DFT results

| Crystal | Space group | Functional | Result |
|---|---|---|---|
| rhombohedral KNbO3 | R3m | HSE | unit-cell volume (hexagonal axes, Z = 3) 193.9 Å³ |
| Cd2TiSe2S2 | Fmm2 | GGA-PBEsol | unit-cell volume 735.7 Å³; number of formula units Z 4 |
| tetragonal GeSn3 | #122 | GFN1-xTB (tight binding) | unit-cell volume 495.0 Å³; number of formula units Z 4 |
| orthorhombic CrMoW | #42 | TM | unit-cell volume 171.8 Å³; number of formula units Z 4 |
| HfZrCo6B4 | P6/mmm | GGA-PBE | unit-cell volume 123.6 Å³; number of formula units Z 1; volume per atom 10.30 Å³ |
| monoclinic MgP4 | #14 | GGA-PBEsol | unit-cell volume (Z = 2) 193.2 Å³ |
| cubic MgOY3 | #221 | GGA-PBEsol | unit-cell volume 109.2 Å³; number of formula units Z 1; volume per atom 21.83 Å³ |
| Pt3IrGe4 | C2/m | MACE-MPA-0 (machine-learned potential) | unit-cell volume (Z = 2) 272.0 Å³ |